Computed values

- tetragonal GdOI (P4/nmm, #129): r2SCAN+rVV10 1L electron affinity 3.13 eV, layer thickness d (between outermost atomic centres) 6.01 Å, relaxation strain of the exfoliated layer 0.0 %, center-to-center distance between adjacent layers in the bulk 9.19 Å, minimum interlayer atom–atom distance 4.25 Å